Computed values

* Ti$_4$Co$_2$AuIn$_4$ (P2/m): SevenNet-l3i5 (machine-learned potential) E$_f$ -0.35 eV per atom
* Y$_4$Hf$_3$Ge$_3$O$_{18}$ (Cm): r2SCAN+rVV10 (remark: doubtful: it includes the strain energy of another functional's geometry) E$_f$ -3.20 eV per atom
* Bi<sub>2</sub>IrSc<sub>4</sub> (I4/mcm, #140): MACE-MPA-0 (machine-learned potential) E$_f$ -0.75 eV per atom
* Y$_4$AsBiSb$_2$ (Cmmm): mBEEF E$_f$ -1.32 eV per atom
* BaPb2Te3 (P-3m1): SCAN+rVV10 E$_f$ -0.89 eV per atom
* WAl2As4 (I-4): r2SCAN+rVV10 E$_f$ 0.09 eV per atom
* ZrSi$_{26}$C$_{27}$ (F$\bar{4}$3m): r2SCANh E$_f$ -0.27 eV per atom
* Ti$_2$FeH$_2$ (I4/mmm): PET-OMat-S (machine-learned potential) E$_f$ -0.41 eV per atom
* Sc$_4$C$_2$ON (I$\bar{4}$m2): r2SCAN E$_f$ -1.68 eV per atom
* Ge$_2$SeCl$_2$ (R3m): r2SCAN+D4 E$_f$ -0.56 eV per atom
* Er3Rh3Ga8 (Immm): r2SCAN E$_f$ -0.78 eV per atom
* Ba$_2$SrTi$_3$O$_9$ (Amm2): PBEsol E$_f$ -3.24 eV per atom
* Al$_7$P$_4$As$_3$ (R3m): vdW-DF-C09 E$_f$ -0.54 eV per atom
* BaSrRhO$_3$ (C2/m): r2SCAN E$_f$ -2.24 eV per atom
* Ga$_4$BNAs$_4$ (Imm2): PBEsol E$_f$ 0.04 eV per atom
* Rb2ScF5 (C2/m): r2SCAN E$_f$ -3.70 eV per atom
* YCu$_4$Al$_2$ (I4/mmm): vdW-DF3-opt2 (remark: doubtful: it includes the strain energy of another functional's geometry) E$_f$ -0.37 eV per atom
* Ga$_4$Se$_3$S$_2$ (C2/m): BEEF-vdW E$_f$ -0.44 eV per atom
* cubic double perovskite Sr$_2$ScTaO$_6$: r2SCAN E$_f$ -3.48 eV per atom
* MoS$_{0.743}$Se$_{1.257}$ (R3m), randomly substituted solid solution: r2SCAN+rVV10 E$_f$ -0.84 eV per atom
* ordered Hf$_{0.5}$Zr$_{4.5}$Al (P4/mmm): r2SCAN E$_f$ -0.17 eV per atom
* Cu$_2$InAlSe$_4$ (I$\bar{4}$): PBEsol E$_f$ -0.50 eV per atom
* Cs3BrCl2 (P-3m1): r2SCAN+rVV10 E$_f$ -2.21 eV per atom
* Ti3InN (Pm-3m): SCAN E$_f$ -1.02 eV per atom